formula, space group, theory, result
AgCuGa2S2Te2, #5, HSE, cell volume V 392.2 Å³; number of atoms in the cell 16
BaAg2, P6/mmm, r²SCAN, cell volume V (3 atoms) 89.40 Å³
Te, #221, GGA-PBEsol, cell volume V (1 atom) 31.08 Å³; volume per atom 31.08 Å³
SnS, Cmmm, r2SCAN+rVV10, cell volume V (Z = 6) 284.0 Å³
CoNi3, #12, EAM (force field), cell volume V (8 atoms) 87.71 Å³
Ti4Rh3, #148, r²SCAN, cell volume V (hexagonal axes) 622.4 Å³; number of atoms in the cell 42
HInO2, R3m, HSE, "cell volume V (hexagonal axes, Z = 3) 133.6 Å³; volume per atom 11.13 Å³"
V3Al, #223, PET-OMat-S (machine-learned potential), cell volume V 111.1 Å³; number of atoms in the cell 8